Formula	Symmetry	Case	Theory	Remark	Result
Mg3Au	P63/mmc	-	r2SCAN	-	theoretical band gap with spin-orbit coupling 0.00 eV
Y4SrSi3O13	P6_3	-	r2SCAN	-	hole mass (along c) 1.4 m_e
FeBr2·4H2O	P2_1/c	-	r2SCAN+U+rVV10	-	Curie Weiss temperature -2.5 K
Na5RbAs2	Immm	under biaxial strain of +1% in the (010) plane	HSE06	-	longest distance from Rb to its first shell of neighbours 3.889 Å; strain normal to the (010) plane -0.327 %
KRbGeBr4	I4mm	-	r2SCAN+rVV10	-	electrons per atom (filled shells, Ge 4p) 1.7; electrons per atom (filled shells, Br 4p) 5.5; band centre from the valence band top (filled shells, Br 4p) -3.05 eV
La3TaN4	C2/m	(100) surface	RPBE	-	adsorption energy of N by RPBE 0.57 eV
HoNi4As2	P42/mnm	-	r2SCAN	-	reflectance (450 nm) 44 %; reflectance (550 nm) 47 %; reflectance (633 nm) 53 %; reflectance (650 nm) 53 %
Na2AgBi	Cmcm	-	r2SCAN+rVV10	-	energy of formation -0.34 eV per atom
La4PTe2S(111) slab	P2/m	top layer 2 La, then PTe2S	r2SCAN+rVV10	-	tensile surface stress averaged over directions 1.0 N/m
Al2ZnCu3	P4/mmm	-	r2SCAN	-	shear modulus 50.5 GPa; Young's modulus 135 GPa; Poisson ratio 0.34; density 6.75 g/cm³; hydrostatic bulk modulus 137 GPa; universal anisotropy index 6.2
V4Si2C	Pbam	-	r2SCAN	-	mean Bader charge (V) 0.97 e; mean Bader charge (Si) -1.01 e; mean Bader charge (C) -1.85 e
PdNiSn	P4/nmm	-	PBEsol	-	lowest optical phonon at the zone centre (negative if imaginary) 52.53 cm⁻¹
In3Pt2PdZr3	P-62m	-	r2SCAN	-	states at Fermi level with spin-orbit coupling 0.28 per eV per atom
Cu6DyNaO8	Pm-3	-	r2SCANh	-	energy of formation -1.37 eV per atom
ScPSe3S	P-1	Zr_Sc	r2SCAN+rVV10 with HSE06 band edges	further charges may be stable	unpaired electrons (charge +1) 0.00; unpaired electrons (charge 0) 1
FeCaF5	P2_1/c	-	Boltzmann equation in r2SCAN	-	share of the lattice thermal conductivity that is tunnelling between modes at 300 K by the Boltzmann equation in r2SCAN 44.67 %; mean width of the phonons, as a share of their frequency, at 300 K by the Boltzmann equation in r2SCAN 6.17 %
Rh7Zr3Si4	C2/m	-	r2SCAN	-	mean Bader basin volume (Zr) 13.2 Å³; mean Bader basin volume (Rh) 17.7 Å³; mean Bader basin volume (Si) 12.1 Å³
SnMgCa	P4/nmm	-	HSE06	-	theoretical band gap 0.15 eV
AgAs3	R-3m	-	r2SCAN+rVV10	-	energy of formation 0.18 eV per atom
NiFe2Mo	I-4m2	-	r2SCAN	-	volume 12.2 Å³ per atom
SbSeS5	P1	-	r2SCAN + spin-orbit coupling	-	undoped Seebeck coefficient (best conducting, 900 K) -888 μV/K; undoped Seebeck coefficient (second, 900 K) -852 μV/K; undoped Seebeck coefficient (third, 900 K) 653 μV/K
BaCaSi	P4/nmm	at 300 K	r2SCAN	-	median free path (heat carriers) 7.8 nm; median speed (heat carriers) 2.0 km/s; median lifetime (heat carriers) 5.6 ps
cubic Laves phase Os2U	-	-	r2SCAN	-	states at Fermi level with spin-orbit coupling 1.30 per eV per atom
Pt5Al	P4/mmm	(110) surface, 9.8 Å film	WC	-	density of states within about 0.2 eV of the Fermi level 1.061 states/eV per atom
C10H8N8	P-1	-	r2SCAN+rVV10	-	mean electron mass 14.00 electron masses
SnCeSr2O6	P2_1/c	-	r2SCAN	-	energy above hull 6 meV/atom; cohesive energy 5.75 eV/atom; density 6.01 g/cm³; formation energy with spin-orbit coupling -2.960 eV/atom
ErNd2Cs3S6	C2/m	-	r2SCAN+rVV10	4f levels left out	energy above hull 8 meV/atom; density 4.85 g/cm³
MgEr2Se4 spinel	-	Va_Er, in the growth regime where the defect forms most readily	r2SCAN+rVV10 with HSE06 band edges	further charges may be stable	formation energy with Fermi level in mid gap 2.76 eV
Sr4ZnN	C2/m	-	r2SCAN+rVV10	-	quadrupole coupling size (N) 0.423 MHz; highest NQR line (N) 0.378 MHz
K6CaI8	Fm-3m	-	r2SCAN+rVV10	-	mean electron mass 0.36 electron masses
Ca4BaTe5	C2/m	ε_biax = -4.5% in the (001) plane, all other strains zero	r2SCAN	-	lowest optical phonon at the zone centre (negative if imaginary) 61.97 cm⁻¹
Na2Mn2FeP3O12	C2	Fe-57 Moessbauer spectrometry	r2SCAN	-	isomer shift against α-iron (Fe) 0.63 mm/s; quadrupole splitting (Fe) -0.47 mm/s; field gradient Vzz (Fe) -2.75 ×10²¹ V/m²; field gradient's asymmetry (Fe) 0.40; spin moment in atomic sphere (Fe) 3.88 μB